With PBE0, we obtain for SrHfO3 (strontium hafnium oxide) (R-3c) a total spin moment of 0.00 μB/formula unit.
Calculations on Cr6CSb2N (Fm-3m) with DFT-PBE yield a total spin moment of 0.00 μB/formula unit.
With DFT-r2SCAN, we obtain for CeOs4As12 (Im-3) a total spin moment of 0.00 μB/formula unit.
Calculations on Sc2Ru (I4/mcm) with DFT-PBE yield a total spin moment of 0.00 μB/formula unit.
With DFT-HSE06, we obtain for VO2 (Pnma) a total spin moment of 1.00 μB/formula unit.
With DFT-r2SCAN, we obtain for Fe2CoB (Pnma) a total spin moment of 6.27 μB/formula unit.
Calculations on Rb5CuSb2 (R-3m) with r2SCAN+rVV10 yield a total spin moment of 0.00 μB/formula unit.
With DFT-r2SCAN, we obtain for Ti2Ni2Al (P4_2/mnm) a total spin moment of 0.00 μB/formula unit.
Calculations on ScF3 (Pm-3m) with DFT-HSE06 yield a total spin moment of 0.00 μB/formula unit.
With DFT-r2SCAN, we obtain for KSiB3 (R-3m) a total spin moment of 0.00 μB/formula unit.
With DFT-r2SCAN, we obtain for VIr3Al2 (P4/mmm) a total spin moment of 0.00 μB/formula unit.
With DFT-r2SCAN, we obtain for FeB (iron monoboride) (Pnma) a total spin moment of 1.78 μB/formula unit.